DFT results

With DFT-r2SCAN, we obtain for niobium monoboride (Pnma) a conventional cell volume of 91.50 Å³, a number of atoms in the cell of 8 and a volume per atom of 11.44 Å³.

Calculations on MgCdZnSe3 (Cm) with SevenNet-l3i5 (machine-learned potential) yield a cell volume of 321.8 Å³ and a number of atoms in the cell of 12.

Calculations on AuBiTe (C2/c) with DFT-r2SCAN yield a volume of the unit cell of 708.6 Å³, a number of atoms in the cell of 24 and a volume per atom of 29.52 Å³.

Calculations on B2NP (P-6m2) with DFT (LDA) yield a cell volume V (4 atoms) of 47.29 Å³.